With Stillinger-Weber (force field), we obtain for trigonal Hg2SSe (P3m1, no. 156) a conventional cell volume of 106.3 Å³, a number of formula units Z of 1 and a volume per atom of 26.57 Å³.

With DFT-LDA, we obtain for tetragonal RhCu5 (P4/mmm, no. 123) a conventional cell volume (Z = 1) of 67.90 Å³.

Calculations on Cd2SeTe (P2) with GGA-PBEsol yield a conventional cell volume of 328.7 Å³, a number of formula units Z of 3 and a volume per atom of 27.40 Å³.

Calculations on orthorhombic B3P2N (Cmc21, no. 36) with GGA-PBEsol yield a conventional cell volume of 226.5 Å³ and a number of atoms in the cell of 24.

Calculations on tetragonal CoCu8 (I4/mmm, no. 139) with r2SCAN meta-GGA yield a conventional cell volume of 206.6 Å³, a number of formula units Z of 2 and a volume per atom of 11.48 Å³.

Calculations on Au7GaSn2Sb2 (I4/mmm) with r2SCAN meta-GGA yield a conventional cell volume (Z = 2) of 544.1 Å³.

Calculations on orthorhombic ordered Sn1.5Si0.5Se3O (C222, no. 21) with MACE-MPA-0 (machine-learned potential) yield a conventional cell volume of 533.7 Å³ and a number of atoms in the cell of 24.

Calculations on trigonal NaSrAlF6 (P312, no. 149) with MS-PBEl yield a conventional cell volume of 131.6 Å³ and a number of atoms in the cell of 9.

With r2SCAN meta-GGA, we obtain for tetragonal Li2AgSn2 (I41/amd, no. 141) a conventional cell volume of 420.6 Å³ and a number of formula units Z of 4.

With HSE06 hybrid DFT, we obtain for monoclinic aluminum oxide (Al2O3) (Cm, no. 8) a conventional cell volume (Z = 18) of 892.8 Å³ and a volume per atom of 9.920 Å³.

With GGA-PBEsol, we obtain for tetragonal SrCuMnAs2 (I-4m2, no. 119) a conventional cell volume (Z = 2) of 192.9 Å³ and a volume per atom of 19.29 Å³.

Calculations on trigonal AlTi3N5 (P3m1, no. 156) with r2SCAN meta-GGA yield a conventional cell volume of 671.6 Å³ and a number of atoms in the cell of 63.

Calculations on rhombohedral InB4N2P3 (R3m, no. 160) with GFN1-xTB (tight binding) yield a conventional cell volume (hexagonal axes, Z = 3) of 353.1 Å³.

Calculations on CsTl4F5 (I4/mmm) with r2SCAN meta-GGA yield a conventional cell volume (20 atoms) of 466.0 Å³.

With r2SCAN+rVV10, we obtain for cubic AgSc5Te8 (F-43m, no. 216) a conventional cell volume (Z = 4) of 1757 Å³ and a volume per atom of 31.38 Å³.

With r2SCAN+rVV10, we obtain for rhombohedral Bi10Te3 (R-3m, no. 166) a conventional cell volume (hexagonal axes) of 1377 Å³, a number of atoms in the cell of 39 and a volume per atom of 35.32 Å³.

Calculations on monoclinic Cs2AuCuO2 (C2/m, no. 12) with GGA-PBE yield a conventional cell volume of 362.8 Å³, a number of atoms in the cell of 12 and a volume per atom of 30.23 Å³.

Calculations on beta-molybdenum digermanide with SCAN yield a conventional cell volume (Z = 2) of 88.85 Å³.

Calculations on Li3In (Fm-3m) with r2SCAN meta-GGA yield a conventional cell volume of 293.4 Å³ and a number of formula units Z of 4.

With r2SCAN meta-GGA, we obtain for trigonal ordered Al0.25Ga0.75P0.75Sb0.25 (P3m1, no. 156) a conventional cell volume of 178.5 Å³, a number of atoms in the cell of 8 and a volume per atom of 22.32 Å³.

Calculations on trigonal InSnO3 (P-31m, no. 162) with HSE06+D3(BJ) yield a conventional cell volume (10 atoms) of 166.8 Å³.

Calculations on tetragonal Al3P2As (P-4m2, no. 115) with GGA-PBEsol yield a conventional cell volume (Z = 2) of 255.0 Å³.

With MACE-MPA-0 (machine-learned potential), we obtain for trigonal ordered Ge0.25Si0.75O2 (P3m1, no. 156) a conventional cell volume (12 atoms) of 218.8 Å³ and a volume per atom of 18.23 Å³.

Calculations on trigonal NaSnP (P3m1, no. 156) with r2SCAN+rVV10 yield a conventional cell volume (Z = 1) of 75.66 Å³.

Calculations on orthorhombic ordered Mg0.5Zn0.5F2 (Cmmm, no. 65) with GGA-PBE yield a conventional cell volume (12 atoms) of 141.4 Å³.

Calculations on hexagonal Rb3Zr2Cl9 (P63/mmc, no. 194) with HSEsol yield a conventional cell volume of 804.4 Å³ and a number of formula units Z of 2.

With GGA-PBE, we obtain for tetragonal AgCuSn (I4mm, no. 107) a conventional cell volume of 110.0 Å³ and a number of formula units Z of 2.

Calculations on orthorhombic Mg3LaPr2Ag3 (Amm2, no. 38) with GGA-PBEsol yield a conventional cell volume of 441.4 Å³ and a number of formula units Z of 2.

Calculations on rhombohedral lead hafnate (PbHfO3) (R3c, no. 161) with GGA-PBEsol yield a conventional cell volume (hexagonal axes, 30 atoms) of 419.7 Å³.

With r2SCAN meta-GGA, we obtain for triclinic Cu4P3Se4 (P-1, no. 2) a conventional cell volume (22 atoms) of 442.0 Å³.

With r2SCAN meta-GGA, we obtain for rhombohedral RuPt3 (R-3m, no. 166) a conventional cell volume (hexagonal axes, 24 atoms) of 356.2 Å³.

Calculations on ICl (P21/c) with BEEF-vdW (remark: doubtful: it relaxed to a cell whose proportions differ from the given one's by over 8%) yield a conventional cell volume (16 atoms) of 663.4 Å³.